Computed values

- CsKTe in F-43m, No. 216: PBEsol Voigt-Reuss-Hill Poisson ratio ν_VRH 0.344, longitudinal sound velocity v_l (polycrystalline) 2.390 km/s, aggregate shear-wave velocity V_S 1.166 km/s, elastic Debye temperature θ_D 105.2 K
- CaPdAl3 in Pnma: r2SCAN plasma frequency 3.72 eV, √⟨v_F²⟩ 5.90 ×10⁵ m/s, figure of merit ρ_0λ 22.4 ×10⁻¹⁶ Ω m², lowest free-carrier plasma energy 2.69 eV, max. plasma freq. 4.91 eV, ρλ along the most favorable axis 13.6 ×10⁻¹⁶ Ω m²